Computed values

Q: What does r²SCAN give for CaLa$_{6}$Mg$_{2}$ (space group No. 12)?
A: The mean Ca Bader volume is 19.0 Å³, the mean La Bader volume is 38.4 Å³ and the mean Mg Bader volume is 35.2 Å³.

Task: estimate the r²SCAN result for TlH5P2O8 (space group C2/c).
Answer: mean Tl Bader volume 32.6 Å³, mean H Bader volume 1.3 Å³, mean P Bader volume 2.9 Å³ and mean O Bader volume 17.5 Å³

Q: What does r2SCAN+rVV10 give for arsenous iodide (AsI$_{3}$) (space group No. 162)?
A: The mean As Bader volume is 18.2 Å³ and the mean I Bader volume is 43.6 Å³.

Q: What does r²SCAN give for K$_{3}$BaAc$_{2}$O$_{6}$ (space group No. 12)?
A: The mean K Bader volume is 20.7 Å³, the mean Ba Bader volume is 25.0 Å³, the mean Ac Bader volume is 22.6 Å³ and the mean O Bader volume is 18.6 Å³.